DFT results

Calculations on tetragonal PtCo<sub>2</sub>Ti [P4/mmm, tetragonal] with r2SCAN yield a cell volume V (Z = 1) of 51.64 Å³ and a volume per atom of 12.91 Å³.

With PBE+D3(BJ), we obtain for 1T-SnSSe a cell volume V (Z = 1) of 71.77 Å³ and a volume per atom of 23.92 Å³.

With MACE-MPA-0 (machine-learned potential), we obtain for Sm2TiAlO6 [P4/mmm] a cell volume V of 112.7 Å³ and a number of atoms in the cell of 10.

With HSE06+D3, we obtain for orthorhombic GaSH [Amm2, orthorhombic] a cell volume V of 120.2 Å³, a number of formula units Z of 2 and a volume per atom of 20.03 Å³.

With r2SCAN, we obtain for cubic OsMgYH<sub>6</sub> [F-43m, cubic] a cell volume V of 332.6 Å³ and a number of atoms in the cell of 36.

With HSE06, we obtain for Be4Mn2B2O11 [Cc] a cell volume V of 584.4 Å³, a number of atoms in the cell of 76 and a volume per atom of 7.690 Å³.

Calculations on Sc5Ga3 [P63/mcm] with PET-OMat (a learned potential that was trained on PBE), at its own relaxed structure and not DFT's yield a cell volume V of 338.1 Å³ and a number of atoms in the cell of 16.

With r2SCAN, we obtain for Ba2Gd(CO3)2F3 [Pbcn] a cell volume V (Z = 4) of 787.9 Å³ and a volume per atom of 14.07 Å³.

With r2SCAN+U+rVV10, we obtain for triclinic Co<sub>2</sub>ClF<sub>3</sub> [P-1, triclinic] a cell volume V of 1017 Å³ and a number of atoms in the cell of 72.

Calculations on tetragonal AuMgSr<sub>2</sub> [P4/mmm, tetragonal] with PBEsol yield a cell volume V (Z = 1) of 122.5 Å³ and a volume per atom of 30.63 Å³.

Calculations on CdI2-type MgI2 [P-3m1] with r2SCAN+rVV10 yield a cell volume V of 102.8 Å³ and a number of formula units Z of 1.

Calculations on trigonal Zn<sub>3</sub>CdSe<sub>3</sub>Te [P3m1, trigonal] with PET-OMat-S (machine-learned potential) yield a cell volume V (8 atoms) of 212.5 Å³ and a volume per atom of 26.56 Å³.

With PET-OMat-S (machine-learned potential), we obtain for hexagonal TiC [P-6m2, hexagonal] a cell volume V (Z = 1) of 21.52 Å³.

With r2SCAN+rVV10, we obtain for trigonal Al<sub>2</sub>MgTe<sub>2</sub>Br<sub>2</sub> [P3m1, trigonal] a cell volume V of 207.1 Å³, a number of atoms in the cell of 7 and a volume per atom of 29.59 Å³.

Calculations on rhombohedral CrBr<sub>3</sub> with rev-vdW-DF2 yield a cell volume V (hexagonal axes, 24 atoms) of 630.5 Å³.

With r2SCAN, we obtain for hexagonal IrAl<sub>3</sub> [P6<sub>3</sub>/mmc, hexagonal] a cell volume V of 114.2 Å³, a number of atoms in the cell of 8 and a volume per atom of 14.27 Å³.

With SevenNet-l3i5 (machine-learned potential), we obtain for CdGa2GeN4 [I-4] a cell volume V of 202.2 Å³ and a number of atoms in the cell of 16.

Calculations on rhombohedral Sn<sub>3</sub>Bi<sub>2</sub>Te<sub>6</sub> [R-3m, rhombohedral] with r2SCAN+U yield a cell volume V (hexagonal axes, Z = 3) of 1130 Å³.

With PBEsol, we obtain for AlTaO4 [I-4m2] a cell volume V (Z = 2) of 137.7 Å³.

With PET-OMAD-S (machine-learned potential), we obtain for monoclinic CSi<sub>7</sub> [Cm, monoclinic] a cell volume V (Z = 2) of 275.4 Å³.

With r2SCANh, we obtain for tetragonal Al<sub>2</sub>PtIr<sub>2</sub>Ta<sub>3</sub>Sb [I-4m2, tetragonal] a cell volume V of 335.2 Å³ and a number of atoms in the cell of 18.

With r2SCAN, we obtain for triclinic WV<sub>7</sub>Ca<sub>12</sub>O<sub>32</sub> [P1, triclinic] a cell volume V of 663.5 Å³ and a number of formula units Z of 1.

Calculations on monoclinic Be<sub>2</sub>CdSe<sub>3</sub> [Cc, monoclinic] with HSE06 yield a cell volume V of 488.4 Å³, a number of atoms in the cell of 24 and a volume per atom of 20.35 Å³.

Calculations on cubic Y<sub>2</sub>CaO<sub>4</sub> [Fd-3m, cubic] with MACE-MPA-0+D3(BJ) (machine-learned potential) yield a cell volume V (Z = 8) of 890.9 Å³.